First-principles data

Task: estimate the r2SCAN+rVV10 result for orthorhombic CsBa12O12 (No. 69).
Answer: unit cell volume 2613 Å³ and number of atoms in the cell 100

Task: estimate the r²SCAN result for tetragonal cesium hydrogen sulfide (CsSH) (No. 87).
Answer: volume of the unit cell 630.7 Å³ and number of atoms in the cell 24

Q: What does optB88-vdW give for N (C2221)?
A: The volume of the conventional unit cell is 155.4 Å³ and the number of atoms in the cell is 8.

Q: What does r²SCAN give for monoclinic Lu3ScTi2Co6 (No. 8) (remark: doubtful)?
A: The cell volume V (24 atoms) is 377.3 Å³.

Q: What does HSE give for monoclinic Mg2NbO3 (No. 12)?
A: The unit cell volume is 115.4 Å³ and the number of atoms in the cell is 12.

Q: What does PBEsol+D3 give for antiperovskite Sr3SnO (Pm-3m)?
A: The volume of the unit cell is 129.6 Å³ and the number of atoms in the cell is 5.

Q: What does r²SCAN give for monoclinic Ba2MgAsP (No. 12)?
A: The conventional cell volume (Z = 4) is 621.2 Å³ and the volume per atom is 31.06 Å³.

Q: What does r2SCAN+rVV10 give for trigonal Sr7CaN3 (No. 156)?
A: The unit cell volume (Z = 1) is 348.4 Å³ and the volume per atom is 31.67 Å³.

Task: estimate the OFR2 result for tetragonal Hf2Ge (No. 140).
Answer: cell volume 225.5 Å³ and number of formula units Z 4

Task: estimate the HSE06+D3 result for In2GeSiSe2 (R3m).
Answer: cell volume (hexagonal axes, 18 atoms) 461.2 Å³ and volume per atom 25.62 Å³

Q: What does r²SCAN give for tetragonal Re3Mn3In2C2 (No. 115) (remark: not the ground state; doubtful)?
A: The unit cell volume (Z = 1) is 138.8 Å³.

Task: estimate the GGA-PBEsol result for rhombohedral BaLa2PbO6 (No. 148).
Answer: cell volume (hexagonal axes, 30 atoms) 530.7 Å³ and volume per atom 17.69 Å³

Task: estimate the PET-MAD-S 1.6 (machine-learned potential) result for tetragonal Zr2TiCu (No. 131).
Answer: cell volume V 148.1 Å³ and number of formula units Z 2

Task: estimate the GGA-PBEsol result for β-Cr2N (P-31m).
Answer: cell volume V (9 atoms) 84.05 Å³ and volume per atom 9.338 Å³

Q: What does r2SCAN+rVV10 give for tetragonal Ag6TaVSe8 (No. 115)?
A: The cell volume V is 458.1 Å³ and the number of atoms in the cell is 16.

Task: estimate the HSE result for monoclinic Cs2NiPdCoS4 (No. 12).
Answer: cell volume V (Z = 2) 469.1 Å³

Task: estimate the r2SCAN+SOC result for monoclinic InAl2AsSb2 (No. 8).
Answer: cell volume V 345.6 Å³, number of atoms in the cell 12 and volume per atom 28.80 Å³

Q: What does MACE-MPA-0 (machine-learned potential) give for tetragonal Rb2AsBr5 (No. 107)?
A: The unit cell volume is 629.4 Å³ and the number of formula units Z is 2.

Task: estimate the r2SCAN+rVV10 result for tetragonal Cs2PtO2 (No. 139).
Answer: conventional cell volume 268.5 Å³ and number of formula units Z 2

Task: estimate the r2SCAN+rVV10 result for monoclinic RbS3 (No. 14).
Answer: unit cell volume 921.6 Å³ and number of atoms in the cell 32

Task: estimate the r²SCAN result for orthorhombic dicesium oxide (Cs2O) (No. 62).
Answer: cell volume 371.9 Å³ and number of formula units Z 4

Task: estimate the r²SCAN result for orthorhombic Cu5Au6As (No. 71).
Answer: conventional cell volume 364.3 Å³, number of atoms in the cell 24 and volume per atom 15.18 Å³

Task: estimate the MACE-MPA-0 (machine-learned potential) result for Ga7InP8 (P3m1).
Answer: unit cell volume 347.1 Å³ and number of formula units Z 1

Task: estimate the vdW-DF-C09 result for Ba4Ag (Pm-3m).
Answer: cell volume V (Z = 1) 248.2 Å³